Calculated properties

tetragonal MnFeRu2 (space group P4/mmm, tetragonal) by r²SCAN => ρ × λ (worst axis) 13.7 ×10⁻¹⁶ Ω m²